Simulation summary

pyrite FeS2 [#205]
functional: HSEsol
remark: of the electrons alone, at long wavelengths
refractive index: 3.19
birefringence: 0.000
observed: refractive index 3.07

KIO4 [I41/a]
functional: HSE06
remark: of the electrons alone, at long wavelengths
refractive index: 1.57
birefringence: 0.0227
observed: refractive index 1.6205 (tetragonal, at 589 nm)

melilite-type Ca2ZnSi2O7
functional: r2SCAN
remark: of the electrons alone, at long wavelengths
refractive index: 1.70
birefringence: 0.00967
observed: refractive index 1.66 (hardystonite, at 589 nm, along c)

scheelite-type BaMoO4 [#88]
functional: PBE+U
remark: of the electrons alone, at long wavelengths
refractive index: 1.87
birefringence: 0.0102